Calculated properties

LaBiSnS5 (space group Pnma, No. 62) by r²SCAN+rVV10 -> volume of the unit cell 815.7 Å³, number of atoms in the cell 32, volume per atom 25.49 Å³
Ni6MnSe8 (space group Fm-3m) by DFT (LDA) -> volume of the unit cell 919.1 Å³, number of atoms in the cell 60, volume per atom 15.32 Å³
dicesium selenide (Cs2Se) (space group Fm-3m, No. 225) by GAM -> volume of the unit cell (Z = 4) 651.4 Å³
Sr2SnPbO6 (space group Fm-3m, No. 225) by DFT-PBE -> volume of the unit cell 587.3 Å³, number of atoms in the cell 40
Ti2FeIrSb2 (space group R3m) by DFT-r2SCAN -> volume of the unit cell (hexagonal axes, Z = 3) 334.1 Å³, volume per atom 18.56 Å³
ordered Ta0.5Nb0.5N (space group P-6m2, No. 187) by DFT-PBE -> volume of the unit cell (4 atoms) 42.95 Å³, volume per atom 10.74 Å³
Mg3Al (space group Pm-3m, No. 221) by DFT-r2SCAN -> volume of the unit cell 82.60 Å³, number of formula units Z 1
Ti2ReIr (space group P4/mmm, No. 123) by DFT-r2SCAN -> volume of the unit cell 59.28 Å³, number of atoms in the cell 4
V6Au2CN (space group P4/mmm, No. 123) by DFT-r2SCAN -> volume of the unit cell 128.2 Å³, number of formula units Z 1
HfZr2N3 (space group C2/m) by MACE-MPA-0 (machine-learned potential) -> volume of the unit cell 144.6 Å³, number of atoms in the cell 12
La3O4F (space group P-1) by DFT-r2SCAN -> volume of the unit cell (Z = 2) 284.6 Å³
B2 RuTi (space group Pm-3m, No. 221) by PET-OMAD-S (machine-learned potential) -> volume of the unit cell (Z = 1) 28.21 Å³
tin(IV) oxide (SnO2) (space group Pmn21, No. 31) by DFT-r2SCAN -> volume of the unit cell 67.52 Å³, number of formula units Z 2
PICl6 (space group P-421m, No. 113) by r²SCAN+D4 -> volume of the unit cell 493.8 Å³, number of atoms in the cell 16
TiRu2Al (space group P4/mmm, No. 123) by DFT-PBEsol -> volume of the unit cell 54.67 Å³, number of formula units Z 1, volume per atom 13.67 Å³
Ba2SF2 (space group P-3m1, No. 164) by r²SCAN+rVV10 -> volume of the unit cell 123.1 Å³, number of atoms in the cell 5
cubic barium metatitanate (space group Pm-3m, No. 221) by DFT-PBE -> volume of the unit cell (5 atoms) 65.13 Å³
Ga10AlInP10As2 (space group P1, No. 1) by DFT-PBEsol -> volume of the unit cell (Z = 1) 506.9 Å³, volume per atom 21.12 Å³
full-Heusler FeCo2Ge by CHGNet 0.3.0 (machine-learned potential) -> volume of the unit cell (16 atoms) 188.0 Å³, volume per atom 11.75 Å³
SBr (space group Aea2, No. 41) by PET-OMAD-S+D3(BJ) (machine-learned potential) -> volume of the unit cell (Z = 8) 396.6 Å³
Sc3AlO (space group Pmmm, No. 47) by BEEF-vdW -> volume of the unit cell (Z = 1) 86.65 Å³
erbium(III) phosphate (ErPO4) (space group I41/amd, No. 141) by r²SCAN+D4 -> volume of the unit cell 277.0 Å³, number of formula units Z 4
SrAgZn2 (space group R3m, No. 160) by DFT-r2SCAN -> volume of the unit cell (hexagonal axes) 282.8 Å³, number of formula units Z 3
BaSn2F11 (space group Cmmm, No. 65) by DFT-r2SCAN -> volume of the unit cell (Z = 2) 529.2 Å³